First-principles data

| Crystal | Symmetry | Case | Functional | Result |
|---|---|---|---|---|
| beta-FeB | Pnma | neutral B vacancy, B-rich | r2SCAN | E_f (unrelaxed) 1.01 eV; change in net magnetisation 0.1 Bohr magnetons |
| V3PN | Cmcm | neutral N vacancy, N-rich | r2SCAN | E_f (unrelaxed) 2.81 eV |
| monoclinic Ba2YAg5S6 | C2/m | V_S^{0}, Wyckoff position 4i (0.16, 0, 0.1), S-rich limit | r2SCAN | E_f (unrelaxed) 2.85 eV; change in net magnetisation 0.0 Bohr magnetons |
| Ca4Bi2Te | I-42d | neutral Bi vacancy, Bi-rich | r2SCAN+rVV10 | E_f (unrelaxed) 4.13 eV; change in net magnetisation 1 Bohr magnetons |